Computed values

BiCdO2Br in P4mm by r2SCAN+D4 -> total moment μ_tot 0.00 μB per formula unit
orthorhombic PdRaSi in Pnma by r2SCAN meta-GGA -> net moment 0.00 μB/formula unit
cubic IrNaS in P2_13 by r2SCAN meta-GGA -> total moment μ_tot 0.00 μB per formula unit
YFe2O4 in P2/c by r2SCAN meta-GGA -> total spin moment 0.00 μB/formula unit
hexagonal O4PTl3 in P6_3 by DFT (PBE) -> magnetic moment per formula unit 0.00 μB
Fe2AlF9 in P-3m1 by r2SCAN meta-GGA -> net moment per formula unit 0.00 μB
Bi4SiTe7 in P-3m1 by rev-vdW-DF2 -> total spin moment 0.00 μB/formula unit
rhombohedral BGdN2 in R-3c by r2SCAN+rVV10 (remark: the magnetic order is undecided) -> net magnetic moment 2.33 μB per formula unit
tetragonal BaGe2Zn2 in I4/mmm by r2SCAN meta-GGA -> total magnetic moment per formula unit 0.00 μB
TiOsSi in P63/mmc by DFT (PBE) -> magnetic moment 0.00 μB per formula unit
cubic IrRh4Zr in F-43m by r2SCAN meta-GGA -> magnetic moment per formula unit 0.00 μB
CaMn2AsN in Cmcm by r2SCAN meta-GGA -> magnetic moment 0.00 μB per formula unit